Calculated properties

Li15Ni2Co15C64O64 [R3m]; r2SCAN; unit-cell volume (hexagonal axes, 480 atoms) 8213 Å³
CaPd3B [P4mm]; PBEsol; unit cell volume (Z = 1) 76.09 Å³
AuGeSb [P3m1]; PBEsol; unit cell volume (3 atoms) 64.49 Å³
C15 NbCr2 [Fd-3m]; r2SCAN; volume of the conventional unit cell 330.5 Å³; number of formula units Z 8
NbIr3 [Pm-3m]; PBE; conventional cell volume 60.17 Å³; number of atoms in the cell 4
B20 ruthenium monosilicide; HSE06; unit-cell volume 102.8 Å³; number of atoms in the cell 8
Zr4NiPd3Sb4 [Fmm2]; r²SCAN+rVV10; cell volume V (48 atoms) 1068 Å³; volume per atom 22.25 Å³
Pd3Zn8 [C2/m]; r2SCAN; volume of the unit cell (Z = 2) 306.0 Å³
Ti2Sn [P6_3/mmc]; r2SCAN; unit-cell volume 109.2 Å³; number of atoms in the cell 6
La2Po5O13 [I-4m2]; HSE06; cell volume 584.0 Å³; number of atoms in the cell 40; volume per atom 14.60 Å³
CsO [P63/mmc]; rev-vdW-DF2; cell volume (8 atoms) 204.0 Å³
Pd8PtBi2 [Immm]; r2SCAN; unit-cell volume (22 atoms) 379.7 Å³
HfVS4 [R-3m]; PBEsol; cell volume (hexagonal axes, Z = 3) 315.5 Å³; volume per atom 17.53 Å³
RaCd15O16 [Im-3m]; HSE06; cell volume (Z = 2) 871.7 Å³
Al4N3P [Cm]; PBEsol; volume of the conventional unit cell 201.6 Å³; number of formula units Z 2
Sr2LaNbO6 [Amm2]; LDA; unit-cell volume 334.4 Å³; number of formula units Z 2
Cu2PbO2 [C2/c]; PET-MAD-S 1.6 (machine-learned potential); volume of the conventional unit cell 299.0 Å³; number of formula units Z 4
W2Cu [Fmmm]; LDA; cell volume (Z = 4) 168.8 Å³; volume per atom 14.07 Å³
Rb2Zn3(SeO3)4 [P2_1/c]; revTPSS; unit cell volume 1562 Å³; number of formula units Z 4
Lu2GaAlO6 [R3]; r2SCAN; volume of the unit cell (hexagonal axes) 338.2 Å³; number of atoms in the cell 30
Sr3TlMnO6 [C2/c]; PBE+U; unit cell volume (Z = 4) 651.2 Å³; volume per atom 14.80 Å³
MoO3 [Pc]; r2SCAN; cell volume (Z = 4) 217.1 Å³; volume per atom 13.57 Å³
theta-iron carbide; vdW-DF2; unit cell volume 163.0 Å³; number of formula units Z 4; volume per atom 10.19 Å³
Sc2SiSe [C2/m]; HSEsol; volume of the unit cell (8 atoms) 159.7 Å³
SnB2O3F2 [P31m]; rVV10; unit cell volume (8 atoms) 84.91 Å³
Sr2Cu(SeO3)3 [P-1]; r²SCAN+U; volume of the unit cell 448.8 Å³; number of formula units Z 2
KTlInTaSe4 [I222]; TM; cell volume 474.6 Å³; number of atoms in the cell 16
Mg6CuAg [I4/mmm]; r2SCAN; volume of the conventional unit cell (16 atoms) 311.5 Å³
AuCl2 (gold(I,III) chloride) [Cmce]; vdW-DF3-opt2; cell volume 300.1 Å³; number of formula units Z 4; volume per atom 25.01 Å³
Fe2AuAl3 [P4/mmm]; r2SCAN; volume of the unit cell 79.98 Å³; number of atoms in the cell 6
BaGaH4 [C2/m]; HSE06; unit cell volume 367.0 Å³; number of atoms in the cell 24
La3GeS2 [P-3m1]; r2SCAN; volume of the unit cell (Z = 1) 165.7 Å³; volume per atom 27.62 Å³